Simulation summary

r2SCAN predicts that Sr6Al7O16 (space group I-43d, No. 220) has a vibrational entropy (50 K) of 35 J/(mol K), a vibrational entropy (100 K) of 139 J/(mol K), a vibrational entropy (200 K) of 365 J/(mol K), a vibrational entropy (298 K) of 557 J/(mol K), a vibrational entropy (600 K) of 980 J/(mol K) and a vibrational entropy (1000 K) of 1328 J/(mol K).
PBEsol+DMFT gives the (100) facet of Z-phase TaCrN (12.0 Å film) an electronic heat capacity coefficient γ of 6.405 mJ/(mol K²).
r²SCAN+U predicts that K5NaCe2(SO4)6 (space group C2/m, No. 12) has a vibrational entropy (50 K) of 80 J/(mol K), a vibrational entropy (100 K) of 262 J/(mol K), a vibrational entropy (200 K) of 570 J/(mol K), a vibrational entropy (298 K) of 806 J/(mol K), a vibrational entropy (600 K) of 1326 J/(mol K) and a vibrational entropy (1000 K) of 1767 J/(mol K).
r²SCAN+rVV10 gives amorphous Ge16Se75Te9 (remark: a learned potential made the glass) a vibrational entropy at 300 K of 5.16 k_B per atom and a zero-point energy of 25.8 meV/atom.
r²SCAN, harmonic, at constant volume predicts that RuIn2 (space group Fddd, No. 70) has a harmonic heat capacity at 298 K by r2SCAN of 72.0 J/(mol K).
r²SCAN+rVV10 gives Y4CuTe2Se (space group P2/m, No. 10) an energy above hull of 31 meV/atom, a cohesive energy of 5.01 eV/atom, a states at Fermi level of 0.64 per eV per atom, an unenhanced Sommerfeld coefficient of 12.16 mJ/(mol K²), a density of 5.94 g/cm³ and a formation energy with spin-orbit coupling of -1.353 eV/atom.
PBEsol+DMFT gives Pd5CuP (space group P4/mmm, No. 123) an electronic heat capacity coefficient γ of 7.770 mJ/(mol K²).
r2SCAN predicts that La2MgFeC (space group P4/mmm, No. 123) has an energy above hull of 92 meV/atom, a cohesive energy of 4.45 eV/atom, a states at Fermi level of 0.77 per eV per atom, an unenhanced Sommerfeld coefficient of 9.05 mJ/(mol K²) and a density of 5.41 g/cm³.
r²SCAN+rVV10 gives SrCa4Se5 (space group C2/m) an isochoric heat capacity (50 K) of 79 J/(mol K), an isochoric heat capacity (100 K) of 173 J/(mol K), an isochoric heat capacity (200 K) of 226 J/(mol K), an isochoric heat capacity (298 K) of 238 J/(mol K), an isochoric heat capacity (600 K) of 247 J/(mol K) and an isochoric heat capacity (1000 K) of 248 J/(mol K).
r²SCAN+rVV10 gives VF5 (space group P212121, No. 19) a vibrational entropy (50 K) of 15.6 J/(mol K), a vibrational entropy (100 K) of 44.4 J/(mol K), a vibrational entropy (200 K) of 97.8 J/(mol K), a vibrational entropy (298 K) of 140.4 J/(mol K), a vibrational entropy (600 K) of 230.4 J/(mol K) and a vibrational entropy (1000 K) of 303.0 J/(mol K).
r2SCAN gives Y2Ni2Al (space group Immm) an energy above hull of 0.0 meV/atom, a cohesive energy of 4.75 eV/atom, a states at Fermi level of 0.58 per eV per atom, an unenhanced Sommerfeld coefficient of 6.85 mJ/(mol K²) and a density of 5.73 g/cm³.
first-order quasi-harmonic phonons in HSE06 (with r²SCAN's k-mesh correction) predicts that Mg3ZnO4 (space group Pm-3m, No. 221) has a Reuss bulk modulus at 300 K by HSE06 of 163.1 GPa, a mean linear thermal expansion from 300 to 1000 K by HSE06 of 13.71 10⁻⁶/K, a mean linear thermal expansion at 300 K by HSE06 of 11.7 10⁻⁶/K, a mean Grüneisen parameter at 300 K by HSE06 of 1.72, a heat capacity at constant pressure at 300 K by HSE06 of 157.6 J/(mol K) and a thermal pressure coefficient at 300 K by HSE06 of 5.82 MPa/K.
r²SCAN+rVV10 predicts that MnTi5Te10 (space group P-1, No. 2) has an energy above hull of 6 meV/atom, a cohesive energy of 4.13 eV/atom, a states at Fermi level of 0.51 per eV per atom, an unenhanced Sommerfeld coefficient of 19.0 mJ/(mol K²), a density of 6.19 g/cm³ and a formation energy with spin-orbit coupling of -0.803 eV/atom.
PET-OMat, harmonic, at constant volume, on a structure that the potential relaxed and DFT didn't gives Mg3IrO5 (space group Pmn21, No. 31) a harmonic heat capacity at 298 K by a learned potential of 168.3 J/(mol K).
r2SCAN gives Sr3Ag9Al2 (space group Immm, No. 71) an energy above hull of 73 meV/atom, a cohesive energy of 2.93 eV/atom, a states at Fermi level of 0.40 per eV per atom, an unenhanced Sommerfeld coefficient of 13.2 mJ/(mol K²) and a density of 6.81 g/cm³.
r2SCAN predicts that Nb3Mn4Al (space group P4/mmm, No. 123) has an energy above hull of 115 meV/atom, a cohesive energy of 4.51 eV/atom, a states at Fermi level of 0.41 per eV per atom, an unenhanced Sommerfeld coefficient of 7.68 mJ/(mol K²) and a density of 7.40 g/cm³.
PBEsol+DMFT gives Hf3Mn2Pd (space group P4/mmm) (+2% biaxial strain in the (110) plane) an electronic heat capacity coefficient γ of 12.924 mJ/(mol K²).
r2SCAN gives Ba2ZnGe3 (space group P63/mmc, No. 194) an energy above hull of 18 meV/atom, a cohesive energy of 3.47 eV/atom, a states at Fermi level of 0.15 per eV per atom, an unenhanced Sommerfeld coefficient of 2.16 mJ/(mol K²) and a density of 5.56 g/cm³.
r²SCAN+rVV10 predicts that BaSn2Bi3 (space group Pmmn) has an energy above hull of 116 meV/atom, a cohesive energy of 3.09 eV/atom, a states at Fermi level of 0.34 per eV per atom, an unenhanced Sommerfeld coefficient of 4.80 mJ/(mol K²), a density of 8.04 g/cm³ and a formation energy with spin-orbit coupling of -0.293 eV/atom.
PBEsol+DMFT gives Ni2Te3 (space group R-3m, No. 166) (at 4.5 GPa) (remark: doubtful: the run may have ended in a false, metastable or unconverged electronic or spin state) an electronic heat capacity coefficient γ of 4.975 mJ/(mol K²).
r2SCAN predicts that W79N21 glass (remark: a learned potential made the glass; some cells are partly ordered) has a states at Fermi level of 0.52 per eV per atom and a bare Sommerfeld coefficient of 1.4 ×10⁻⁴ k_B/K per atom.
PBEsol+DMFT gives CoPdAs (space group F-43m, No. 216) an electronic heat capacity coefficient γ of 9.573 mJ/(mol K²).
r²SCAN+rVV10 predicts that AuCrTe4 (space group P2/m) has an isochoric heat capacity (50 K) of 68.4 J/(mol K), an isochoric heat capacity (100 K) of 114.0 J/(mol K), an isochoric heat capacity (200 K) of 138.6 J/(mol K), an isochoric heat capacity (298 K) of 144.6 J/(mol K), an isochoric heat capacity (600 K) of 148.2 J/(mol K) and an isochoric heat capacity (1000 K) of 149.4 J/(mol K).
r2SCAN gives Ti4Ni15Zn (space group P4/mmm, No. 123) an energy above hull of 1 meV/atom, a cohesive energy of 4.90 eV/atom, a states at Fermi level of 0.25 per eV per atom, an unenhanced Sommerfeld coefficient of 12.0 mJ/(mol K²) and a density of 8.35 g/cm³.